Simulation summary

| crystal | symmetry | system | functional | remark | result |
|---|---|---|---|---|---|
| Ag₂O₃Te | P2₁/c | missing oxygen atom, 4e (0.14, 0.61, 0.63), μi from equilibrium with the host's decomposition phases | r2SCAN with HSE06 band edges | further charges may be stable; From another starting structure this defect rearranged the whole cell, so a lower form exists, its energies are upper limits, and its levels may be wrong | formation energy with the Fermi level at midgap 1.73 eV |
| Sc4Pd2Ag | R-3m | - | r2SCAN | - | modulus of rigidity 24.7 GPa; elastic modulus 67.8 GPa; Poisson coefficient 0.37; theoretical density 5.87 g/cm3; K 88.8 GPa; universal anisotropy index A^U 1.0 |